Computed values

Calculations on C8H24O4P2S (P42/nmc) with HSE06 hybrid DFT yield a calculated electronic band gap of 5.79 eV.